| Compound | Space group | Theory | Theoretical band gap [eV] |
|---|---|---|---|
| Rb2CsCl3 | P-3m1, #164 | N12 | 5.1 |
| LiHF | Fmmm, #69 | DFT-HSE06 | 9.4 |